First-principles data

* BaSc2Si3O10 in P21/m, electrons: r2SCAN + SOC (remark: The electrons are so heavy that they may hop rather than move in bands, which the calculation assumes) peak relaxation-time-normalized power factor at 300 K 6.7 ×10¹⁰ W/(m K² s), peak relaxation-time-normalized power factor at 600 K 6.5 ×10¹⁰ W/(m K² s)
* Nb6V7 intermetallic in R-3m, no. 166: r2SCAN+rVV10 theoretical E_gap 0.00 eV
* TiTa2Ir3 in Cmmm: r²SCAN mean imaginary part of the interband dielectric function from 800 to 2500 nm 27
* TaN-terminated ε-Fe2N-type Ta2N(−12−11)–Cu(111) interface: r2SCAN+rVV10 reversible work per unit area to separate the interface into two free surfaces 3.39 J m⁻², work of adhesion (capped at twice the metal surface energy) 3.39 J m⁻², angle of contact 34 deg, film–substrate separation 2.12 Å
* Ba4Ga6O12S in I-43m, no. 217: r²SCAN first moment of the normalized barium partial phonon density of states 92 cm-1, first moment of the normalized gallium partial phonon density of states 258 cm-1, first moment of the normalized oxygen partial phonon density of states 428 cm-1, first moment of the normalized sulfur partial phonon density of states 166 cm-1
* Fe2CoRh intermetallic in P4/mmm, no. 123: r²SCAN (remark: metallic, and in good metals electrons carry most of the heat) Pugh ratio (K/G) 2.15, longitudinal acoustic velocity 6.00 km s⁻¹, transverse sound velocity 3.21 km s⁻¹, mean sound velocity v_m 3.59 km s⁻¹, Debye temperature T_D 461 K, lower limit of lattice thermal conductivity 1.3 W/m·K
* NiSnO3 (nickel tin oxide) in R-3, no. 148: r2SCAN+U+rVV10 net magnetic moment μ 0.00 Bohr magnetons per atom
* Na3FeAs2 in Ibam: PBE lattice parameter a 7.012 Å, b-axis lattice constant 13.45 Å, lattice constant c 5.914 Å